First-principles data

Calculations on Sc4Ir7Ge6 in Im-3m with r2SCAN, quasi-harmonic to first order yield a mean linear thermal expansion at 300 K by r2SCAN of 8.5 10⁻⁶/K, a mean linear thermal expansion from 300 to 1000 K by r2SCAN of 8.9 10⁻⁶/K, a mean Grüneisen parameter at 300 K by r2SCAN of 1.97 and a thermal pressure coefficient at 300 K by r2SCAN of 4.86 MPa/K.

With r2SCAN, quasi-harmonic to first order, we obtain for Sc2InS4 in C2/m a mean linear thermal expansion at 300 K by r2SCAN of 6.9 10⁻⁶/K, a mean linear thermal expansion from 300 to 1000 K by r2SCAN of 7.6 10⁻⁶/K, a mean Grüneisen parameter at 300 K by r2SCAN of 0.39 and a thermal pressure coefficient at 300 K by r2SCAN of 0.62 MPa/K.

Calculations on Sc2Cu17 in P63/mmc with r2SCAN, quasi-harmonic to first order yield a mean linear thermal expansion at 300 K by r2SCAN of 14.8 10⁻⁶/K, a mean linear thermal expansion from 300 to 1000 K by r2SCAN of 15.5 10⁻⁶/K, a mean Grüneisen parameter at 300 K by r2SCAN of 1.98 and a thermal pressure coefficient at 300 K by r2SCAN of 6.08 MPa/K.

Calculations on Pd2Sn in Pnma with r2SCAN, quasi-harmonic to first order yield a mean linear thermal expansion at 300 K by r2SCAN of 14.75 10⁻⁶/K, a mean linear thermal expansion from 300 to 1000 K by r2SCAN of 15.1 10⁻⁶/K, a mean Grüneisen parameter at 300 K by r2SCAN of 2.55 and a thermal pressure coefficient at 300 K by r2SCAN of 6.12 MPa/K.